ErBiGeO₅ (Pbca) / r²SCAN / Bader volume averaged over Er sites: 12.6 Å³ / Bader volume averaged over Bi sites: 20.1 Å³ / Bader volume averaged over Ge sites: 7.7 Å³ / Bader volume averaged over O sites: 14.1 Å³
Y₆As₅F (C2/m) / r²SCAN / Bader volume averaged over Y sites: 16.2 Å³ / Bader volume averaged over As sites: 33.7 Å³ / Bader volume averaged over F sites: 18.2 Å³